DFT results

Within SevenNet-l3i5 (machine-learned potential), Mg3Zn2S5 in I4/mmm is found to have a unit cell volume of 349.9 Å³ and a number of formula units Z of 2.
MgSnZnSe3 in P3m1 was studied in GGA-PBEsol, where its unit-cell volume (6 atoms) equals 130.0 Å³.
Within r²SCAN, Pb2CdSe2Te in P3m1 is found to have a conventional cell volume (Z = 1) of 173.5 Å³ and a volume per atom of 28.91 Å³.
Sc2CoNi in Amm2 was studied in r²SCAN, where its volume of the conventional unit cell (8 atoms) equals 132.6 Å³ and its volume per atom equals 16.57 Å³.
Within r²SCAN, HfZrSi2O8 in C222 is found to have a unit cell volume of 271.5 Å³ and a number of formula units Z of 2.
Sr3Au3Si in C2/m was studied in r²SCAN, where its volume of the unit cell (28 atoms) equals 773.6 Å³.
scandium dioxide in C2/m was studied in r²SCAN, where its conventional cell volume equals 126.5 Å³ and its number of atoms in the cell equals 12.
Within r²SCAN, ordered BSe0.2S0.8 in R-3m is found to have a cell volume V (hexagonal axes, 60 atoms) of 900.0 Å³ and a volume per atom of 15.00 Å³.
Within r²SCAN, SnSiO4 in P2 is found to have a unit cell volume of 250.9 Å³ and a number of formula units Z of 3.
Rb4K2OTe2 in I4/mmm was studied in GGA-PBEsol, where its cell volume V equals 635.3 Å³ and its number of atoms in the cell equals 18.
AlNb4Mo5 in P4/mmm was studied in r²SCAN, where its volume of the unit cell equals 164.7 Å³ and its number of formula units Z equals 1.
NiCuAl in P3m1 was studied in GGA-PBEsol, where its cell volume V equals 36.33 Å³ and its number of atoms in the cell equals 3.
Within r²SCAN, MnFeGa2 in Pmmm is found to have a cell volume V of 53.84 Å³ and a number of formula units Z of 1.
Within GGA-PBEsol, NiSi in P4/nmm is found to have a unit cell volume of 45.35 Å³ and a number of atoms in the cell of 4.
Within HSE, YAg2GaS4 in I-4 is found to have a unit cell volume (Z = 2) of 389.8 Å³ and a volume per atom of 24.36 Å³.
Within r²SCAN, Pb2HgSe3 in Immm is found to have a cell volume (12 atoms) of 331.1 Å³.
Within r²SCAN, LuYIn6 in P4/mmm is found to have a unit cell volume of 193.7 Å³ and a number of atoms in the cell of 8.
Within MACE-MPA-0 (machine-learned potential), MgHgTe10 in C2/m is found to have a cell volume (24 atoms) of 818.5 Å³.
RbAgC2 in P4/mmm was studied in GGA-PBEsol, where its conventional cell volume equals 104.6 Å³ and its number of formula units Z equals 1.
NiCr2O7 in Cmcm was studied in r²SCAN+U+rVV10, where its cell volume V equals 591.6 Å³, its number of formula units Z equals 4 and its volume per atom equals 14.79 Å³.
PbSi3 in P-3m1 was studied in GGA-PBEsol, where its unit cell volume equals 193.6 Å³ and its number of formula units Z equals 2.
HfZr2S6 in P-3m1 was studied in MACE-MPA-0 (machine-learned potential), where its conventional cell volume (Z = 1) equals 165.9 Å³ and its volume per atom equals 18.43 Å³.
Within r²SCAN, CaZn2AlSi in Imm2 is found to have a unit cell volume of 182.3 Å³ and a number of formula units Z of 2.
Within PET-OMat-S (machine-learned potential), MnFePd4Al8 in P2/m is found to have a volume of the unit cell of 210.8 Å³ and a number of formula units Z of 1.